Simulation summary

HSE gives B3 MgSe a unit cell volume (Z = 4) of 210.3 Å³ and a volume per atom of 26.28 Å³.